Calculated properties

Task: estimate the r²SCAN + spin-orbit coupling result for electrons in the conduction band of aluminum sulfide (R-3c, rhombohedral).
Answer: (S²σ/τ)_max at T = 300 K 5.8 ×10¹⁰ W/(m K² s), (S²σ/τ)_max at T = 600 K 20 ×10¹⁰ W/(m K² s) and (S²σ/τ)_max at T = 900 K 40 ×10¹⁰ W/(m K² s)

Task: estimate the r²SCAN + spin-orbit coupling result for electrons in the conduction band of trirutile zinc tantalate.
Answer: (S²σ/τ)_max at T = 300 K 20 ×10¹⁰ W/(m K² s), (S²σ/τ)_max at T = 600 K 40 ×10¹⁰ W/(m K² s) and (S²σ/τ)_max at T = 900 K 50 ×10¹⁰ W/(m K² s)

Q: What does HSE06 + spin-orbit coupling give for electrons in rock-salt KCl (Fm-3m)?
A: The (S²σ/τ)_max at T = 300 K is 2.8 ×10¹⁰ W/(m K² s), the (S²σ/τ)_max at T = 600 K is 7.7 ×10¹⁰ W/(m K² s) and the (S²σ/τ)_max at T = 900 K is 14 ×10¹⁰ W/(m K² s).

Task: estimate the HSE06 + spin-orbit coupling result for electrons in the conduction band of SrAgSeF (P4/nmm, tetragonal).
Answer: (S²σ/τ)_max at T = 300 K 2.2 ×10¹⁰ W/(m K² s), (S²σ/τ)_max at T = 600 K 5.9 ×10¹⁰ W/(m K² s) and (S²σ/τ)_max at T = 900 K 10 ×10¹⁰ W/(m K² s)

Task: estimate the r²SCAN + spin-orbit coupling result for electrons in the conduction band of Sc2HfS5 (Cmcm, orthorhombic).
Answer: maximum power factor divided by relaxation time at 300 K with a Seebeck coefficient magnitude of at least 100 μV/K 7.4 ×10¹⁰ W/(m K² s)

Task: estimate the HSE06 + spin-orbit coupling result for valence-band holes in NbCoSn (F-43m, cubic).
Answer: (S²σ/τ)_max at T = 300 K 66 ×10¹⁰ W/(m K² s), (S²σ/τ)_max at T = 600 K 140 ×10¹⁰ W/(m K² s) and (S²σ/τ)_max at T = 900 K 170 ×10¹⁰ W/(m K² s)

Task: estimate the r²SCAN + spin-orbit coupling result for electrons in the conduction band of ScIr3B4 (P6_3/m, hexagonal) (remark: The undoped crystal's own electrons and holes change the coefficient by 10 μV/K or more up to 10²¹ per cm³ at 300 K, up to 10²¹ at 600 K and up to 10²¹ at 900 K, and the second set's often at heavier doping and lower temperature too. Those values, of which some even have their sign reversed, hang on the overlap, and on giving electrons and holes the same relaxation time. r2SCAN can close a real gap. HSE06 gives these bands no gap).
Answer: (S²σ/τ)_max at T = 300 K 0.55 ×10¹⁰ W/(m K² s), (S²σ/τ)_max at T = 600 K 0.67 ×10¹⁰ W/(m K² s) and (S²σ/τ)_max at T = 900 K 1.3 ×10¹⁰ W/(m K² s)

Task: estimate the HSE06 + spin-orbit coupling result for electrons in the conduction band of lithium orthotantalate (P2/c, monoclinic).
Answer: (S²σ/τ)_max at T = 300 K 11 ×10¹⁰ W/(m K² s), (S²σ/τ)_max at T = 600 K 17 ×10¹⁰ W/(m K² s) and (S²σ/τ)_max at T = 900 K 18 ×10¹⁰ W/(m K² s)

Task: estimate the r²SCAN + spin-orbit coupling result for electrons in the conduction band of ordered Ga0.5Al0.5Sb (R3m, rhombohedral) (remark: The undoped crystal's own electrons and holes change the coefficient by 10 μV/K or more up to 10¹⁸ per cm³ at 900 K, and the second set's often at heavier doping and lower temperature too. Those values hang on the gap, and on giving electrons and holes the same relaxation time. r2SCAN usually makes a gap too narrow. HSE06 gives these bands a gap of 0.81 eV).
Answer: maximum power factor divided by relaxation time at 300 K with a Seebeck coefficient magnitude of at least 100 μV/K 1.0 ×10¹⁰ W/(m K² s) and maximum power factor divided by relaxation time at 600 K with a Seebeck coefficient magnitude of at least 100 μV/K 27 ×10¹⁰ W/(m K² s)

Q: What does r²SCAN + spin-orbit coupling give for valence-band holes in K3VO3S (P2_1/m, monoclinic) (remark: The holes are so heavy that they may hop rather than move in bands, which the calculation assumes)?
A: The (S²σ/τ)_max at T = 300 K is 5.4 ×10¹⁰ W/(m K² s), the (S²σ/τ)_max at T = 600 K is 5.9 ×10¹⁰ W/(m K² s) and the (S²σ/τ)_max at T = 900 K is 5.6 ×10¹⁰ W/(m K² s).

Q: What does HSE06 + spin-orbit coupling give for electrons in the conduction band of tritin tetroxide (P4_2/mbc, tetragonal)?
A: The (S²σ/τ)_max at T = 300 K is 8.5 ×10¹⁰ W/(m K² s), the (S²σ/τ)_max at T = 600 K is 19 ×10¹⁰ W/(m K² s) and the (S²σ/τ)_max at T = 900 K is 29 ×10¹⁰ W/(m K² s).

Q: What does r²SCAN + spin-orbit coupling give for valence-band holes in Ba3Mg2Cu2P4 (P-3m1, trigonal) (remark: The undoped crystal's own electrons and holes change the coefficient by 10 μV/K or more up to 10¹⁸ per cm³ at 300 K, up to 10¹⁹ at 600 K and up to 10²⁰ at 900 K, and the second set's often at heavier doping and lower temperature too. Those values hang on the gap, and on giving electrons and holes the same relaxation time. r2SCAN usually makes a gap too narrow. HSE06 gives these bands a gap of 0.72 eV)?
A: The (S²σ/τ)_max at T = 300 K is 6.0 ×10¹⁰ W/(m K² s), the (S²σ/τ)_max at T = 600 K is 13 ×10¹⁰ W/(m K² s) and the (S²σ/τ)_max at T = 900 K is 23 ×10¹⁰ W/(m K² s).

Task: estimate the r²SCAN + spin-orbit coupling result for valence-band holes in Ba3Ti2O7 (I4/mmm, tetragonal).
Answer: (S²σ/τ)_max at T = 300 K 30 ×10¹⁰ W/(m K² s), (S²σ/τ)_max at T = 600 K 43 ×10¹⁰ W/(m K² s) and (S²σ/τ)_max at T = 900 K 52 ×10¹⁰ W/(m K² s)

Task: estimate the HSE06 + spin-orbit coupling result for valence-band holes in Pd3PtS4 (P4_2/m, tetragonal).
Answer: (S²σ/τ)_max at T = 300 K 17 ×10¹⁰ W/(m K² s), (S²σ/τ)_max at T = 600 K 31 ×10¹⁰ W/(m K² s) and (S²σ/τ)_max at T = 900 K 41 ×10¹⁰ W/(m K² s)

Q: What does r²SCAN + spin-orbit coupling give for valence-band holes in AgCu2SbS4 (I-42m, tetragonal) (remark: The undoped crystal's own electrons and holes change the coefficient by 10 μV/K or more up to 10¹⁹ per cm³ at 300 K, up to 10²⁰ at 600 K and up to 10²⁰ at 900 K, and the second set's often at heavier doping and lower temperature too. Those values, of which some even have their sign reversed, hang on the gap, and on giving electrons and holes the same relaxation time. r2SCAN usually makes a gap too narrow. HSE06 gives these bands a gap of 0.72 eV)?
A: The maximum power factor divided by relaxation time at 300 K with a Seebeck coefficient magnitude of at least 100 μV/K is 14 ×10¹⁰ W/(m K² s).

Task: estimate the r²SCAN + spin-orbit coupling result for electrons in Ta2Pt3S8 (Pbam) (remark: The undoped crystal's own electrons and holes change the coefficient by 10 μV/K or more up to 10¹⁹ per cm³ at 900 K, and the second set's often at heavier doping and lower temperature too. Those values hang on the gap, and on giving electrons and holes the same relaxation time. r2SCAN usually makes a gap too narrow).
Answer: (S²σ/τ)_max at T = 300 K 11 ×10¹⁰ W/(m K² s), (S²σ/τ)_max at T = 600 K 23 ×10¹⁰ W/(m K² s) and (S²σ/τ)_max at T = 900 K 32 ×10¹⁰ W/(m K² s)

Q: What does r²SCAN + spin-orbit coupling give for electrons in the conduction band of Na2Pd(SeO4)2 (P-1, triclinic) (remark: The electrons are so heavy that they may hop rather than move in bands, which the calculation assumes)?
A: The (S²σ/τ)_max at T = 300 K is 8.9 ×10¹⁰ W/(m K² s), the (S²σ/τ)_max at T = 600 K is 12 ×10¹⁰ W/(m K² s) and the (S²σ/τ)_max at T = 900 K is 12 ×10¹⁰ W/(m K² s).

Task: estimate the r²SCAN + spin-orbit coupling result for valence-band holes in Sr7Zr(BO3)6 (R-3, rhombohedral) (remark: The holes are so heavy that they may hop rather than move in bands, which the calculation assumes).
Answer: (S²σ/τ)_max at T = 300 K 7.3 ×10¹⁰ W/(m K² s), (S²σ/τ)_max at T = 600 K 7.9 ×10¹⁰ W/(m K² s) and (S²σ/τ)_max at T = 900 K 7.7 ×10¹⁰ W/(m K² s)

Task: estimate the HSE06 + spin-orbit coupling result for electrons in the conduction band of defect chalcopyrite cadmium aluminum selenide.
Answer: (S²σ/τ)_max at T = 300 K 1.9 ×10¹⁰ W/(m K² s), (S²σ/τ)_max at T = 600 K 5.3 ×10¹⁰ W/(m K² s) and (S²σ/τ)_max at T = 900 K 10 ×10¹⁰ W/(m K² s)

Q: What does HSE06 + spin-orbit coupling give for electrons in the conduction band of ScNbPt2Sn2 (Pmn2_1, orthorhombic)?
A: The (S²σ/τ)_max at T = 300 K is 7.6 ×10¹⁰ W/(m K² s), the (S²σ/τ)_max at T = 600 K is 25 ×10¹⁰ W/(m K² s) and the (S²σ/τ)_max at T = 900 K is 43 ×10¹⁰ W/(m K² s).

Q: What does HSE06 + spin-orbit coupling give for electrons in the conduction band of Ca4N2S (Cmcm, orthorhombic)?
A: The (S²σ/τ)_max at T = 300 K is 2.4 ×10¹⁰ W/(m K² s), the (S²σ/τ)_max at T = 600 K is 6.7 ×10¹⁰ W/(m K² s) and the (S²σ/τ)_max at T = 900 K is 12 ×10¹⁰ W/(m K² s).

Task: estimate the r²SCAN + spin-orbit coupling result for valence-band holes in Ba2SrHf2O7 (I4/mmm, tetragonal).
Answer: (S²σ/τ)_max at T = 300 K 27 ×10¹⁰ W/(m K² s), (S²σ/τ)_max at T = 600 K 37 ×10¹⁰ W/(m K² s) and (S²σ/τ)_max at T = 900 K 42 ×10¹⁰ W/(m K² s)

Q: What does HSE06 + spin-orbit coupling give for electrons in the conduction band of cubic hafnium tungstate?
A: The (S²σ/τ)_max at T = 300 K is 11 ×10¹⁰ W/(m K² s), the (S²σ/τ)_max at T = 600 K is 12 ×10¹⁰ W/(m K² s) and the (S²σ/τ)_max at T = 900 K is 11 ×10¹⁰ W/(m K² s).

Task: estimate the HSE06 + spin-orbit coupling result for electrons in the conduction band of Ba2Ge5N8 (Pmn2_1, orthorhombic).
Answer: (S²σ/τ)_max at T = 300 K 2.2 ×10¹⁰ W/(m K² s), (S²σ/τ)_max at T = 600 K 6.1 ×10¹⁰ W/(m K² s) and (S²σ/τ)_max at T = 900 K 14 ×10¹⁰ W/(m K² s)

Task: estimate the r²SCAN + spin-orbit coupling result for electrons in the conduction band of calcium orthogermanate (Pnma, orthorhombic).
Answer: (S²σ/τ)_max at T = 300 K 2.8 ×10¹⁰ W/(m K² s), (S²σ/τ)_max at T = 600 K 7.8 ×10¹⁰ W/(m K² s) and (S²σ/τ)_max at T = 900 K 14 ×10¹⁰ W/(m K² s)

Q: What does r²SCAN + spin-orbit coupling give for valence-band holes in sulvanite-type copper vanadium telluride (P-43m, cubic) (remark: The undoped crystal's own electrons and holes change the coefficient by 10 μV/K or more up to 10¹⁸ per cm³ at 600 K and up to 10¹⁹ at 900 K, and the second set's often at heavier doping and lower temperature too. Those values hang on the gap, and on giving electrons and holes the same relaxation time. r2SCAN usually makes a gap too narrow. HSE06 gives these bands a gap of 1.00 eV)?
A: The (S²σ/τ)_max at T = 300 K is 7.3 ×10¹⁰ W/(m K² s), the (S²σ/τ)_max at T = 600 K is 22 ×10¹⁰ W/(m K² s) and the (S²σ/τ)_max at T = 900 K is 37 ×10¹⁰ W/(m K² s).

Task: estimate the r²SCAN + spin-orbit coupling result for electrons in Cu2InGaS4 (I-4) (remark: The undoped crystal's own electrons and holes change the coefficient by 10 μV/K or more up to 10¹⁸ per cm³ at 900 K, and the second set's often at heavier doping and lower temperature too. Those values hang on the gap, and on giving electrons and holes the same relaxation time. r2SCAN usually makes a gap too narrow. HSE06 gives these bands a gap of 1.67 eV).
Answer: (S²σ/τ)_max at T = 300 K 1.4 ×10¹⁰ W/(m K² s), (S²σ/τ)_max at T = 600 K 3.9 ×10¹⁰ W/(m K² s) and (S²σ/τ)_max at T = 900 K 7.1 ×10¹⁰ W/(m K² s)

Task: estimate the HSE06 + spin-orbit coupling result for valence-band holes in half-Heusler LiGaSi.
Answer: (S²σ/τ)_max at T = 300 K 17 ×10¹⁰ W/(m K² s), (S²σ/τ)_max at T = 600 K 45 ×10¹⁰ W/(m K² s) and (S²σ/τ)_max at T = 900 K 76 ×10¹⁰ W/(m K² s)

Q: What does HSE06 + spin-orbit coupling give for electrons in the conduction band of Cu2CdSiTe2S2 (Fmm2, orthorhombic)?
A: The (S²σ/τ)_max at T = 300 K is 3.6 ×10¹⁰ W/(m K² s), the (S²σ/τ)_max at T = 600 K is 11 ×10¹⁰ W/(m K² s) and the (S²σ/τ)_max at T = 900 K is 22 ×10¹⁰ W/(m K² s).

Q: What does HSE06 + spin-orbit coupling give for electrons in the conduction band of ZnSiAsP (Cc, monoclinic)?
A: The (S²σ/τ)_max at T = 300 K is 11 ×10¹⁰ W/(m K² s), the (S²σ/τ)_max at T = 600 K is 30 ×10¹⁰ W/(m K² s) and the (S²σ/τ)_max at T = 900 K is 58 ×10¹⁰ W/(m K² s).

Task: estimate the HSE06 + spin-orbit coupling result for electrons in the conduction band of orthorhombic perovskite calcium zirconium sulfide.
Answer: (S²σ/τ)_max at T = 300 K 25 ×10¹⁰ W/(m K² s), (S²σ/τ)_max at T = 600 K 53 ×10¹⁰ W/(m K² s) and (S²σ/τ)_max at T = 900 K 77 ×10¹⁰ W/(m K² s)

Task: estimate the r²SCAN + spin-orbit coupling result for electrons in Bi2O2Se (C2/c) (remark: The undoped crystal's own electrons and holes change the coefficient by 10 μV/K or more up to 10¹⁸ per cm³ at 900 K, and the second set's often at heavier doping and lower temperature too. Those values hang on the gap, and on giving electrons and holes the same relaxation time. r2SCAN usually makes a gap too narrow. HSE06 gives these bands a gap of 1.41 eV).
Answer: (S²σ/τ)_max at T = 300 K 5.9 ×10¹⁰ W/(m K² s), (S²σ/τ)_max at T = 600 K 15 ×10¹⁰ W/(m K² s) and (S²σ/τ)_max at T = 900 K 26 ×10¹⁰ W/(m K² s)